At the rVV10 level, Be2F3I (Cm, no. 8) shows a volume of the conventional unit cell of 227.3 Å³, a number of atoms in the cell of 12 and a volume per atom of 18.94 Å³.
At the DFT-PBEsol level, SbAuPdSn (P3m1, no. 156) shows a volume of the conventional unit cell (Z = 1) of 85.18 Å³ and a volume per atom of 21.30 Å³.
According to DFT-r2SCAN, MoAl3 (I4/mmm) has a volume of the conventional unit cell of 119.0 Å³ and a number of atoms in the cell of 8.
According to r2SCAN+rVV10, WMoSe2S2 (P3m1, no. 156) has a volume of the conventional unit cell of 231.8 Å³ and a number of atoms in the cell of 12.